First-principles data

MS1 gives Hf2InN (R-3m) (+1% uniaxial strain along [11-20]) a DOS within ~0.2 eV of E_F of 0.376 states/eV per atom.
DFT-PBEsol gives HfMgF6 (Fm-3m, cubic) a static dielectric constant ε_0 of 5.2.
DFT-r2SCAN predicts that InSrGe (C2/m, monoclinic) has an electronic DOS at the Fermi energy of 0.19 per eV per atom.
DFT-r2SCAN predicts that a CaSiP2(001) slab (I-42d, tetragonal) (top layer half a plane of P, then CaSi) has a bulk CBM minus lowest unoccupied surface-state energy of 0.44 eV and an isotropic surface stress f (tensile positive) of -0.1 N/m.
r2SCAN+rVV10 gives cubic VN (100) on tetragonal TeO2 (101) a shortest film–substrate distance of 2.06 Å and an interfacial dipole shift of -0.484 eV.
r2SCAN with HSE06 band edges gives Si on As's site in Ta4Co5As5 (I-4) (site 8g at 0.09 0.21 0.75) (remark: further charges may be stable) an acceptor ionization energy (0/-) of 0.91 eV and an E_c − ε(0/-) of 0.97 eV.
r2SCAN0 predicts that tetragonal MgF2 has a unit-cell edge length a of 4.590 Å and a cell length c of 3.026 Å. In experiments on it, a = 4.621, c = 3.05 Å (sellaite, rutile type, 291 K, X-ray diffraction).
DFT-r2SCAN predicts that V5Ru6Ge (P2/m) has an average Bader volume per V atom of 9.3 Å³, an average Bader volume per Ru atom of 17.0 Å³ and an average Bader volume per Ge atom of 12.5 Å³.
DFT-r2SCAN predicts that an Y13Gd3O24(-311) slab (P1, triclinic) has a surface energy per unit area of 1.07 J/m2.
r2SCAN+rVV10 with HSE06 band edges predicts that Pnma BaI2(100) on Fdd2 TiP2S6(100) has a hole barrier from BaI2 into TiP2S6 of -0.180 eV and an electron barrier from TiP2S6 into BaI2 of 1.39 eV.
DFT-r2SCAN gives Ta2CaO6 (P4/mmm, tetragonal) (constrained to the SrTa2O6 lattice) a min. optical phonon freq. at Γ (imag. as negative) of -58.28 cm^-1, a ⟨ε_∞⟩ of 4.702 and a direction-averaged n(0) of 2.168.
DFT-r2SCAN gives Y3AsS2 (Immm, orthorhombic) an average Bader volume per Y atom of 15.4 Å³, an average Bader volume per As atom of 32.0 Å³ and an average Bader volume per S atom of 27.9 Å³.
PET-MAD-S 1.6 (machine-learned potential) gives TiSi4C5 (I-4) a heat of formation of -0.28 eV/atom.
Boltzmann equation in r2SCAN predicts that CaMgGeO4 (Pnma) has a proportion of κ_L due to wave-like phonon tunnelling at 300 K (Boltzmann equation, r2SCAN) of 5.49 %, a lattice thermal conductivity anisotropy ratio κ_max/κ_min at 300 K (BTE, r2SCAN) of 1.57, a minimum over directions of the r2SCAN lattice thermal conductivity (LTC) at 300 K of 5.09 W/mK, an average relative linewidth ⟨Γ/ω⟩ at 300 K from the r2SCAN phonon Boltzmann equation of 1.63 % and an isotropic average of the lattice thermal conductivity tensor at 300 K (Boltzmann transport, r2SCAN meta-GGA) of 6.82 W/mK.
r2SCAN+rVV10 gives C8H12Cl3N5Os (C2/c, monoclinic) a calculated energy gap of 2.17 eV.
r2SCAN, against HSE06's band edges predicts that a Sr_Sc center in Nb3Sc11O24 (P1, triclinic) has a position of the defect's donor level below E_CBM of 4.01 eV, a defect acceptor level above the valence band edge of 1.04 eV and a deepest defect energy level (above the VBM or below the CBM, whichever is closer) of 1.04 eV.